Calculations on the (100) surface of InAl4S7 (Pmn21) (ending in AlS2 over AlS, from the bulk band edges) with HSE06 yield a surface ionization potential (IP) of 6.49 eV. Calculations on the Nb 3d XPS peak of Nb-Pt compound Nb₂Pt (P4₂/mnm, #136) (reference: niobium, in space group 229) with r2SCAN yield a core-electron binding energy (CEBE) measured from the Fermi level of 203.02 eV, a binding energy shift ΔEB of 0.72 eV, an initial-state term of the binding energy shift ΔEB of 0.77 eV and a core-hole screening contribution to the binding energy shift of -0.05 eV.